cesium pentatitanate (Cs2Ti5O11) (C2/m) by r2SCAN => calculated direct band gap 3.48 eV
CuCrV4O12 (C2) by r²SCAN+U and HSE06 (remark: signs depend on the cell's orientation) => piezoelectric coefficient d34 6.5 pC/N, piezoelectric coefficient d36 0.2 pC/N
LiEuPSe4 (Ama2) by PBEsol+U => largest longitudinal piezoelectric stress constant 0.56 C/m2, maximum longitudinal piezoelectric strain coefficient 15.7 pC/N, highest piezoelectric d constant for shear deformation 32.6 pC/N, magnitude of the hydrostatic piezoelectric strain constant 3.2 pC/N, maximum longitudinal piezoelectric voltage coefficient 149 mV m/N, maximum k_t² 5.2 %
hexagonal rubidium magnesium fluoride (P63/mmc), Li_Mg defect, site 4f at 1/3 2/3 0.65, in the growth that favours it most by r²SCAN with HSE06 band edges (remark: further charges may be stable) => defect formation enthalpy with the Fermi energy at midgap -1.53 eV
ordered Ga0.25Al0.75N (Cm) by r2SCAN => electronic contribution to the dielectric constant from r2SCAN 4.46
YP0.5Cr0.5O4 (I4122), randomly mixed alloy by r²SCAN+U => alloy mixing energy E_mix 3.9 meV per atom, ΔH_mix/[x(1 − x)] 0.094 eV per shared site, total spin moment per atom 0.08 μB/atom, density 4.28 g cm⁻³, excess volume relative to Vegard's law 0.1 %
magnesium aluminate spinel by r2SCAN => specific heat at constant volume at 298 K 0.805 J/g·K
ScPd2In7 (I4/mmm) by PBEsol (remark: without LO-TO splitting) => highest Γ-point phonon frequency 192 cm^-1
CaNi3ZnAl (P2/m) by r2SCAN => Ca 3d projected DOS at the Fermi level (states/eV per Ca atom) 0.28, Ni 3d projected DOS at the Fermi level (states/eV per Ni atom) 0.57, Zn 3d projected DOS at the Fermi level (states/eV per Zn atom) 0.014, Al 3p projected DOS at the Fermi level (states/eV per Al atom) 0.43
CuRhSnS4 (Imma) by r2SCAN => C44 54.3 GPa, C55 56.9 GPa, C66 38.8 GPa
Pm-3m ScPd3(110) on P63/mmc CaIn2P2(10-10) by r²SCAN+rVV10 => shortest nearest-neighbor distance across the interface 2.34 Å, interface dipole barrier 0.77 eV
Co2PtPd (Pmmm) by PBEsol => electronic DOS in a window of about ±0.2 eV centered on the Fermi energy 1.164 states/eV per atom, Fermi velocity averaged over the Fermi surface 3.102 10⁵ m/s, DOS spin polarization near EF -68.90 %, largest on-site spin moment 1.841 μB, magnetocrystalline anisotropy energy (positive for an easy axis) 0.428 meV per atom, uniaxial magnetocrystalline anisotropy constant Ku (positive for easy axis) 5.362 MJ/m³
Ce2PdGe (P21/m) by PBEsol => atomic volume 23 Å3/atom
SrLa4Bi5 (Immm) by r²SCAN+rVV10 => per-atom electron population of the occupied La(5d) states 2.0, per-atom electron population of the occupied La(4f) states 0.1, centroid of the occupied La 4f PDOS (EF = 0) -0.68 eV, per-atom electron population of the occupied Bi(6s) states 1.7, centroid of the occupied Bi 6s PDOS (EF = 0) -9.74 eV, per-atom electron population of the occupied Bi(6p) states 3.9
La2Rh4Ge3Sb (P-4m2) by r2SCAN => per-atom electron population of the occupied Sb(5p) states 3.1, centroid of the occupied Sb 5p PDOS (EF = 0) -4.01 eV
La3ScS (P4/nmm) by r²SCAN+rVV10 (remark: the magnetic order is undecided) => highest magnetic moment on any atom 0.18 μB, saturation magnetization 0.04 T, Fermi-level spin polarization magnitude 8 %, energy change from FM to the most stable non-FM ordering 0.0 meV per magnetic atom